AM05 run on Mg3 S3 Se2 Zn2 [R3m], P = 3 GPa finished: volume = 22 Å³/atom
PBEsol run on Mn3Co4Pb [I4/mmm] finished: volume = 12 Å³/atom
r2SCAN+rVV10 run on CuC3N3H4Cl [P-1] finished: shear modulus = 10.8 GPa, Young's modulus = 28.2 GPa, Poisson ratio = 0.31, density = 2.33 g/cm³, hydrostatic bulk modulus = 15.0 GPa, universal anisotropy index = 13
HSE06 run on Ca4 Fe3 Mn5 O24 Sr4 [P1] finished: calculated gap of one spin = 2.24 eV
r2SCAN run on Al4 La3 Rh2 [C2/m] finished: plasma frequency = 2.47 eV, rms Fermi velocity = 2.82 ×10⁵ m/s, resistivity times mean free path = 24.9 ×10⁻¹⁶ Ω m², lowest plasma frequency = 2.18 eV, highest plasma frequency = 2.77 eV, resistivity times mean free path along best axis = 21.5 ×10⁻¹⁶ Ω m²
PBEsol run on Mn2Ga2Sn, (0001) film, about 15 Å thick (on the ordered crystal's own axes), with Pb for the outermost Ga finished: density of states within about 0.2 eV of the Fermi level = 0.721 states/eV per atom, spin polarisation near the Fermi level = -28.42 %, largest spin moment on one atom = 2.570 μB
HSE06 run on Hf1 O2 [Pca21], La at the Hf position complexed with Ta at the Hf position (remark: some electrons of La_Hf–Ta_Hf(-6) may be the host's own; La_Hf–Ta_Hf(-6) may not be converged) finished: net spin moment (charge -6) = 0 μB
HSE06+SOC run on Na2 O3 Zn2 [P21/c], CB electrons finished: Seebeck coefficient at 900 K (doping 1e+18 per cm³) = -488 μV/K, Seebeck coefficient at 900 K (doping 1e+19 per cm³) = -293 μV/K, Seebeck coefficient at 900 K (doping 1e+20 per cm³) = -122 μV/K
r2SCAN+rVV10 shifted to the HSE06 gap run on Ce1 Cs4 Pm3 S8 [R-3m] finished: refractive index at long wavelengths = 2.02, electronic permittivity = 4.08, refractive index at 589 nm = 2.07, birefringence at long wavelengths = 0.061, birefringence at 589 nm = 0.070, onset of direct absorption at 1 per μm = 4.98 eV
r2SCAN+rVV10 run on Sc4Bi3Se [Cmmm] finished: volume = 25 Å³/atom
r2SCAN run on Sc2 Te4 Zr1 [C2/m] finished: density = 5.72 g/cm³, energy above competing phases = 27 meV/atom, cohesive energy = 4.56 eV/atom, states at Fermi level = 0.22 per eV per atom
r2SCAN+rVV10 run on Ga1 Se1 Sn1 [R-3m] finished: field gradient Vzz (Ga) = -4.80 ×10²¹ V/m², field gradient's asymmetry (Ga) = 0.00, quadrupole coupling size (Ga) = 19.9 MHz, highest NQR line (Ga) = 9.93 MHz, field gradient Vzz (Se) = -23.9 ×10²¹ V/m², field gradient's asymmetry (Se) = 0.00
r2SCAN run on N1 P1 Se2 Y4 [P2/m] finished: resistivity times mean free path along worst axis = 35.8 ×10⁻¹⁶ Ω m²
r2SCAN run on CaRh2In2 [P4/mbm] finished: plasma frequency = 4.16 eV, rms Fermi velocity = 6.35 ×10⁵ m/s, resistivity times mean free path = 18.9 ×10⁻¹⁶ Ω m², lowest plasma frequency = 4.09 eV, highest plasma frequency = 4.29 eV, resistivity times mean free path along best axis = 17.2 ×10⁻¹⁶ Ω m²
r2SCAN run on In4 La1 Rh2 [Pnma] finished: volume = 22 Å³/atom
r2SCAN run on BeAl2O4 [Pnma] finished: electronic permittivity by r2SCAN = 2.99
r2SCAN+rVV10 run on Al3 Ge10 P3 [Pmm2] finished: bulk modulus = 80 GPa
r2SCAN run on Ge1 Hf3 O8 [I-42m], self-trapped hole (STH) finished: trapping energy = 0.49 eV, level above valence band = 1.52 eV, distortion energy = 1.03 eV, hopping barrier = 0.22 eV
r2SCAN+rVV10 run on SiTeI [C2/m] finished: electron density of states mass = 0.38 m_e, effective density of conduction states at 300 K = 6e+18 per cm³, distance to the next conduction band = 0.20 eV, hole mass = 0.58 m_e, hole density of states mass = 0.80 m_e, effective density of valence states at 300 K = 1.8e+19 per cm³
HSE06 run on Ge1 Sc2 Te1 [R-3m] finished: calculated band gap = 0.0 eV
r2SCAN+rVV10 run on CsTeSe3 [P21/c] finished: electrons per atom (filled shells, Se 4p) = 4.4, band centre from the valence band top (filled shells, Se 4p) = -3.05 eV
perturbation theory (r2SCAN) run on SnWO4 [Pnna], temperature: 900, bands: hse06, carriers: electrons, doping: 19 finished: electronic permittivity, as AMSET was given it = 6.4
r2SCAN+rVV10 run on C17H17BrO4 [P-1] finished: hole mass (along a) = 7.5 m_e
r2SCAN+rVV10 run on Ge1 Rh2 S5 [P2/m] finished: formation energy = -0.6 eV/atom
r2SCAN run on Mg2 O8 Ti3 [P63mc] finished: gap slope with pressure = 10.0 meV/GPa, calculated gap slope with log volume = -1.44 eV, calculated least direct gap slope with log volume = -1.91 eV, hydrostatic bulk modulus = 144 GPa
r2SCAN+U run on F7 Mn2 Rb3(001) slab [I4/mmm] finished: surface energy = 0.2 J/m2
r2SCAN run on Ge3 V2 Zr3 [P63/mcm] (remark: The state that began with all its spins parallel has lost its moments, and lies 117 meV per spin above this order in r2SCAN, which is far less than parallel spins do in the model. So its spins don't follow the model, and none of these values can be relied on) finished: Neel temperature = 924 K, mean field temperature = 1360 K, Curie Weiss temperature = -471 K, magnon bandwidth = 698 meV, fastest magnon speed = 160 km/s
PBEsol+DMFT run on B4 Ir2 Ti1 [Immm] finished: largest lasting moment of a d shell in the paramagnet = 0.085 μB, largest instantaneous moment of a d shell = 1.559 μB, mass enhancement of the quasiparticles = 1.047
r2SCAN run on bulk 2H-WSe2, Li diffusing interstitially, +1 charge state (remark: this method missed its lab check) finished: migration barrier (within the (0 0 1) plane) = 0.52 eV
r2SCAN+rVV10 run on GaSb(110) [F-43m]/KMnF3(110) [Pm-3m], coincidence cell 2 finished: work of separation = 0.700 J/m², shortest distance across = 2.04 Å, interface dipole = 0.834 eV
LDA run on ScPtBi [F-43m] finished: volume = 22 Å³/atom
r2SCAN run on Hf1 Ir1 Ni4 [F-43m] finished: volume = 12 Å³/atom